First-principles data

According to r²SCAN+rVV10, monoclinic Lu2EuTe4 in P2/m, No. 10 has a degree of transport spin polarisation of 97 %.